## PtPd4Ag3Au (Imm2)
r2SCAN results
volume of the unit cell (18 atoms): 287.4 Å³
volume per atom: 15.97 Å³

## CuAgF2 (Pmma)
PBEsol+D3 results
remark: doubtful: it relaxed to a cell whose proportions differ from the given one's by over 8%
volume of the conventional unit cell (Z = 2): 95.84 Å³

## Ti3Ru3GeSi2 (P-62m)
OFR2 results
cell volume V (9 atoms): 129.7 Å³

## Cs3KAg2F9 (P-3m1)
r2SCAN results
cell volume (Z = 1): 279.1 Å³

## KBiTc2O6 (Pmn21)
r2SCAN+rVV10 results
volume of the unit cell (Z = 2): 246.8 Å³

## PdNiF6 (R-3)
PBEsol results
cell volume V (hexagonal axes): 280.5 Å³
number of formula units Z: 3

## CoCrAs2 (Pmn21)
r2SCAN results
unit cell volume: 121.0 Å³
number of atoms in the cell: 8

## magnesium tetraboride (Pnma)
RPBE results
unit cell volume: 182.6 Å³
number of formula units Z: 4
volume per atom: 9.130 Å³